First-principles data

RhCuAl2 (space group P3m1)
functional: PET-MAD-S 1.6 (machine-learned potential)
elastic modulus C44: 52.60 GPa
isotropic Poisson ratio (VRH): 0.294
longitudinal sound speed in the polycrystalline material: 5.548 km/s
vt (polycrystal): 2.994 km/s
Debye temperature (elastic): 413.2 K

rock-salt CaO (space group Fm-3m), external pressure of 16 GPa
functional: PBEsol
elastic modulus C44: 76.69 GPa
isotropic Poisson ratio (VRH): 0.268
longitudinal sound speed in the polycrystalline material: 9.083 km/s
vt (polycrystal): 5.115 km/s
Debye temperature (elastic): 736.9 K
expt.: CaO (lime, Fm-3m) at ambient pressure: C44 = 80.6 GPa (single crystal, 298 K), Poisson's ratio = 0.21; CaO (rock salt, Fm-3m) at ambient pressure: longitudinal speed of sound = 8.118 km/s (298 K, Hill average of single-crystal constants, ultrasonic pulse), transverse speed of sound = 4.92 km/s (298 K, Hill average of single-crystal constants, ultrasonic pulse), Debye temperature = 674.4 K (single crystal, 298 K, from elastic constants, Hill average from single-crystal constants)